Computed values

Q: What does rigid-ion Morse (force field) give for Ca2ZrTiO6 in P4/mmm?
A: The unit cell volume is 128.4 Å³ and the number of formula units Z is 1.

Task: estimate the GGA-PBEsol result for ScYAl2O6 in P4/mmm.
Answer: cell volume 96.82 Å³ and number of atoms in the cell 10

Q: What does HSE give for KCaIrH6 in F-43m?
A: The unit-cell volume is 429.0 Å³, the number of atoms in the cell is 36 and the volume per atom is 11.92 Å³.

Q: What does r²SCAN+rVV10 give for Rb2HgBrCl3 in Immm?
A: The conventional cell volume is 469.1 Å³ and the number of atoms in the cell is 14.

Task: estimate the r²SCAN result for Rh3Pb2Te2 in R-3m.
Answer: cell volume V (hexagonal axes) 463.5 Å³ and number of atoms in the cell 21

Task: estimate the r²SCAN result for Lu6Rh8O21 in C2/c.
Answer: cell volume (Z = 4) 1641 Å³

Q: What does r²SCAN give for SrPd2Al in Pnma?
A: The volume of the conventional unit cell is 324.3 Å³ and the number of atoms in the cell is 16.

Task: estimate the PET-OMat-S (machine-learned potential) result for InGa3Al2N6 in P3m1.
Answer: unit cell volume 144.6 Å³ and number of atoms in the cell 12